YCuSn (P4/nmm) / r2SCAN+SOC / volume of the conventional unit cell: 131.8 Å³ / number of atoms in the cell: 6
MgZn₂Se₃ (I4̄m2, no. 119) / PET-OMat-S (machine-learned potential) / volume of the conventional unit cell (12 atoms): 296.5 Å³
ScCo₂ZnGe₂ (P3̄m1, no. 164) / LDA / volume of the conventional unit cell (Z = 1): 81.76 Å³
CaHOF (Pmn2₁, no. 31) / PBEsol / volume of the conventional unit cell (8 atoms): 95.36 Å³
SnWMoSe₃S₃ (Cm, no. 8) / rev-vdW-DF2 / volume of the conventional unit cell (18 atoms): 384.6 Å³
orthorhombic Cr₂B / PBEsol / volume of the conventional unit cell: 438.2 Å³ / number of atoms in the cell: 48
Ba₂MgPt₃Ge₄ (P4̄m2, no. 115) / r2SCAN / volume of the conventional unit cell: 215.0 Å³ / number of atoms in the cell: 10
Zn3PtO5 (Pmn21) / r2SCAN / volume of the conventional unit cell: 828.7 Å³ / number of atoms in the cell: 72